First-principles data

crystal & symmetry & theory & E$_{g}$ (QSGW with vertex corrections) [eV] & vertex-corrected QSGW direct band gap [eV] \\
\hline
MgCd$_{3}$S$_{4}$ & P$\bar{4}$3m & QSGW with the vertex & 3.27 & 3.27 \\